MACE-MPA-0 (machine-learned potential) run on cubic Bi12TiO20 [I23, No. 197] finished: enthalpy of formation = -1.55 eV/atom